Simulation summary

According to derived from HSE06, and from the study of doping limits (r2SCAN+rVV10, against HSE06's band edges), tetragonal Ag2CdSiTe4 in I-4 has a doping-limit window width of 0.52 eV.